DFT results

Compound	Symmetry	Theory	Result
Ge<sub>2</sub>Se<sub>3</sub>	R-3m	r²SCAN+rVV10	phonon free energy at 50 K 24 meV/atom; phonon free energy at 100 K 19 meV/atom; phonon free energy at 200 K -5 meV/atom; phonon free energy at 298 K -39 meV/atom; phonon free energy at 600 K -190 meV/atom; phonon free energy at 1000 K -450 meV/atom
La<sub>3</sub>Ni<sub>3</sub>Sn	P6<sub>3</sub>/m	r²SCAN	hyperbolic bandwidth 0.04 eV; average interband contribution to Im(ε) in the 800–2500 nm range 32